Calculated properties

Crystal; Space group; System; Method; Remark; Result
monoclinic BiSc₃S₆; P2₁/m, No. 11; for T = 300 K; r²SCAN; -; "frequency ω at which the normalized cumulative κL of 100 nm grains reaches 50% 91 cm⁻¹; frequency ω at which the normalized cumulative κL of 100 nm grains reaches 90% 234 cm⁻¹"
ZB InP; -; Mg–Sn defect pair (Mg_In–Sn_In); r²SCAN; -; lowest energy found at a separation of 5.91 Å relative to the nearest-neighbor pair (charge state 0) 0.09 eV
cubic Cr₃Al; Pm3̄n, No. 223; -; r²SCAN; The state that began with all its spins parallel has lost its moments, and lies 157 meV per spin above this order in r2SCAN, which is far less than parallel spins do in the model. So its spins don't follow the model, and none of these values can be relied on; "Néel temperature 880 K; TMF 2050 K; Curie-Weiss temperature θCW -3650 K; spin-wave bandwidth 539 meV; maximum magnon velocity v_max 130 km/s"
monoclinic Pb₂Si₃Ge₃; Cm, No. 8; -; PET-OMAD-S (machine-learned potential); -; formation energy 0.25 eV atom⁻¹
monoclinic RbTmP₄O₁₂; P2₁/c, No. 14; Tm monovacancy; r2SCAN with HSE06 band edges; further charges may be stable; "E_ZPL (electron capture, initial charge -2) 3.71 eV; relaxation energy for electron capture in charge state -2 1.55 eV; average phonon energy for electron capture in charge state -2 89 meV; classical barrier for electron capture by multiphonon emission at a center of charge -2 0.75 eV; luminescence peak if a centre of charge -2 captures an electron radiatively 2.16 eV; 300 K emission peak width (FWHM) for capture of a CBM electron by the -2 charge state 0.90 eV"
monoclinic In₈Ga₃Bi₂; C2/m, No. 12; -; r²SCAN; -; "4p orbital population per Ga atom (occupied states) 1.9; band center ε_4p − EF of occupied Ga states -3.60 eV; 6s orbital population per Bi atom (occupied states) 1.8; band center ε_6s − EF of occupied Bi states -10.61 eV; 6p orbital population per Bi atom (occupied states) 3.1; band center ε_6p − EF of occupied Bi states -2.68 eV"
Sr3Pd4Si2; C2/m; -; r²SCAN; -; "Im ε_inter at ħω = 0.5 eV 50; Im ε_inter at ħω = 0.75 eV 28; Im ε_inter at ħω = 1 eV 23; Im ε_inter at ħω = 1.25 eV 19; Im ε_inter at ħω = 1.5 eV 18; Im ε_inter at ħω = 2 eV 8.6"
rhombohedral LaCoNi₂; R3̄m, No. 166; -; r²SCAN; metallic, and in good metals electrons carry most of the heat; "Pugh's ductility index (B/G) 3.69; vl 4.23 km/s; transverse sound velocity 1.89 km/s; mean sound velocity vm 2.13 km/s; Debye temperature θD 244 K; theoretical minimum κL 0.66 W/mK"
orthorhombic SnC; Imm2, No. 44; -; vdW-DF2; -; calculated band gap 0.00 eV
triclinic Co₂Mn₃Sn(PO₄)₆; P1, No. 1; -; HSE06; -; "calculated smallest direct band-gap energy Eg,dir 2.75 eV; calculated Eg (with SOC) 1.95 eV"
InAl2As2Bi; P3m1; -; SevenNet-0 (machine-learned potential); -; formation energy -0.21 eV atom⁻¹
tetragonal AgInGeS₄; I4̄, No. 82; -; r2SCAN+SOC; -; "energy separation of the spin-split valence bands 10 meV; conduction-electron spin splitting 0.00 meV"